Simulation summary

- AcCrRuO6 [C2]: r²SCAN+U energy above hull 33 meV/atom, density 6.50 g/cm³, formation energy with spin-orbit coupling -2.280 eV/atom
- La2SnO2S3 [Pnma]: DFT (r2SCAN) thermal pressure at 300 K (a) 2.6 MPa/K, thermal pressure at 300 K (b) 2.8 MPa/K, thermal pressure at 300 K (c) 2.5 MPa/K